At the PBE+U level, tetragonal sodium zinc cobalt fluoride (NaZnCoF₆) (P4₂nm) shows a volume of the conventional unit cell of 225.9 Å³ and a number of formula units Z of 2.
At the PBE level, orthorhombic PtAuAg₂Zn₄ intermetallic (Pmmm) shows a unit cell volume (Z = 1) of 125.9 Å³ and a volume per atom of 15.74 Å³.
According to PET-OMat-S (machine-learned potential), NaMgSb (P4/nmm) has a unit cell volume (6 atoms) of 167.7 Å³.
According to PBEsol, Sc6AlN7 (Immm) has a cell volume (Z = 2) of 301.8 Å³.
According to r2SCAN+rVV10, C10H28Cl4N4O4 (P-1) has a conventional cell volume (Z = 1) of 463.0 Å³.
At the LDA level, tetragonal AlN (aluminum nitride) (P4₂/mnm) shows a volume of the conventional unit cell (8 atoms) of 85.04 Å³.
According to LDA, tetragonal SbAlO₂S (P4mm) has a volume of the conventional unit cell (5 atoms) of 71.68 Å³.
According to r2SCAN+rVV10, hexagonal NaTi₃Bi₅ intermetallic (P6/mmm) has a unit cell volume of 255.6 Å³, a number of atoms in the cell of 9 and a volume per atom of 28.40 Å³.
According to PET-OMat-S+D3(BJ) (machine-learned potential), orthorhombic Pb₂ZrTiO₆ (PZT 50/50) (Imm2) has a volume of the unit cell of 270.9 Å³ and a number of atoms in the cell of 20.
At the optB86b-vdW level, monoclinic Ba₆SbB₃S₁₂ (P2₁/c) shows a cell volume of 2210 Å³ and a number of atoms in the cell of 88.
At the HSE06 level, In3AlAs4 (Amm2) shows a unit cell volume of 431.5 Å³, a number of formula units Z of 2 and a volume per atom of 26.97 Å³.
According to MACE-MPA-0 (machine-learned potential), MnFe2CoNi8 (Pmm2) has a volume of the unit cell of 135.2 Å³, a number of formula units Z of 1 and a volume per atom of 11.27 Å³.
At the MACE-MPA-0 (machine-learned potential) level, rhombohedral Cd₂PCl (R3m) shows a volume of the conventional unit cell (hexagonal axes, 12 atoms) of 349.8 Å³.
At the r2SCAN level, monoclinic scandium gallium aluminum nitride (ScGaAl₂N₄) (Cm) shows a unit cell volume (16 atoms) of 186.4 Å³.
At the MACE-MPA-0 (machine-learned potential) level, CoPd3Ni3 (R3m) shows a volume of the conventional unit cell (hexagonal axes, Z = 3) of 275.2 Å³ and a volume per atom of 13.11 Å³.
At the r2SCAN+rVV10 level, orthorhombic barium oxide (BaO₃) (Aea2) shows a volume of the unit cell (16 atoms) of 262.2 Å³ and a volume per atom of 16.39 Å³.
At the r2SCAN level, HfTi2PdNi3P4 (Pm) shows a unit cell volume (11 atoms) of 155.7 Å³.
According to r2SCAN, tetragonal barium gold phosphide (Ba₂AuP) (I4₁/amd) has a volume of the unit cell (16 atoms) of 589.3 Å³.
At the r2SCAN level, tetragonal Y₄Rh intermetallic (I4₁/amd) shows a unit-cell volume of 599.2 Å³ and a number of formula units Z of 4.
At the r2SCAN level, Ni2SiP (Pbca) shows a unit cell volume of 392.6 Å³ and a number of formula units Z of 8.
At the r2SCAN-L level, tetragonal ZrTiNi intermetallic (P4/nmm) shows a cell volume V (Z = 2) of 99.37 Å³ and a volume per atom of 16.56 Å³.
According to PBEsol, tetragonal HfRhPtMg intermetallic (I4̄m2) has a volume of the conventional unit cell (Z = 2) of 128.7 Å³.
At the HSE06 level, cubic WNb intermetallic (Fd3̄m) shows a unit cell volume of 265.2 Å³ and a number of atoms in the cell of 16.
According to HSE06, SrNi2Sb2 (P-3m1) has a conventional cell volume (5 atoms) of 116.5 Å³.
According to r2SCAN, trigonal BaTa₃Zn₅ intermetallic (P3̄m1) has a unit cell volume of 1494 Å³ and a number of atoms in the cell of 72.
At the MACE-MPA-0 (machine-learned potential) level, cubic PuPt intermetallic (Pm3̄m) shows a unit cell volume of 43.70 Å³ and a number of atoms in the cell of 2.
According to r2SCAN, RaSc2Os (R-3m) has a cell volume V (hexagonal axes, 12 atoms) of 367.4 Å³.
At the PET-OMat-S (machine-learned potential) level, Ta2Nb2C5 (Cm) shows a cell volume V (Z = 2) of 219.5 Å³.
At the Stillinger-Weber (force field) level, tetragonal Cd₂TeSe (P4̄m2) shows a unit cell volume of 122.9 Å³ and a number of formula units Z of 1.
According to PBEsol, orthorhombic Hf₂TaGeO₈ (Pmm2) has a unit cell volume (12 atoms) of 128.0 Å³.
At the PBEsol level, La2Ce2TiN5 (Immm) shows a unit cell volume (20 atoms) of 311.6 Å³.
At the r2SCAN level, tetragonal strontium indium tantalum oxide (Sr₂InTaO₆) (I4/m) shows a unit cell volume (20 atoms) of 268.6 Å³ and a volume per atom of 13.43 Å³.